First-principles data

When chalcopyrite CuBS2 is calculated with r2SCAN, the mean atomic volume is 14.1 Å3/atom.
When KNpO3 in Pnma is calculated with r2SCAN, the mean atomic volume is 15.9 Å3/atom.